Pb2SiO4 (lead orthosilicate) (space group Pnma, #62) by SevenNet-0 (machine-learned potential) => cell volume V 453.8 Å³, number of formula units Z 4, volume per atom 16.21 Å³
LiCu2PSe4 (space group I-42m) by DFT-PBEsol => cell volume (Z = 2) 332.4 Å³